DFT results

Calculations on boron antimonide (space group Fmm2, No. 42) with LDA yield a volume of the conventional unit cell of 173.9 Å³, a number of formula units Z of 4 and a volume per atom of 21.74 Å³. Calculations on Bi2AlO5 (space group Cc, No. 9) with r2SCAN+rVV10 yield a volume of the conventional unit cell of 819.2 Å³ and a number of atoms in the cell of 64.